| Formula | System | Functional | Remark | Standard deviation over sites of the transition level above valence band (+1/0) [eV] | Standard deviation over sites of the transition level above valence band (0/-1) [eV] | Standard deviation over sites of the transition level above valence band (+1/-1) [eV] |
|---|---|---|---|---|---|---|
| amorphous SiO (atomic ratio Si:O = 33.3:66.7) | phosphorus at the silicon position (P(Si)) | HSE06 | this method failed its lab check; a learned potential made the glass; HSE06 spreads holes too much in silica | 0.28 | 0.50 | 0.31 |